Calculated properties

PET-OMat-S (machine-learned potential) run on hafnium silicide Hf5Si (space group R32), lattice fixed to that of Ti5Si finished: lowest optical phonon at the zone centre (negative if imaginary) = 82.56 cm⁻¹
DFT-HSE06 run on gallium aluminum arsenide Ga2AlAs3 (space group P3m1), +3.6% (0001) biaxial strain, out-of-plane dimension fixed finished: lowest optical phonon at the zone centre (negative if imaginary) = 41.21 cm⁻¹
PET-OMat-S (machine-learned potential) run on cadmium mercury zinc sulfide CdHg3ZnS5 (space group R3m), at p = 0.5 GPa finished: lowest optical phonon at the zone centre (negative if imaginary) = 21.11 cm⁻¹
DFT-PBEsol run on cesium zinc hydride Cs2ZnH4 (space group I4/mmm) finished: lowest optical phonon at the zone centre (negative if imaginary) = -322.7 cm⁻¹, mean electronic relative permittivity = 5.068, long-wavelength refractive index (mean over directions) = 2.251, birefringence (extraordinary less ordinary index) = -0.261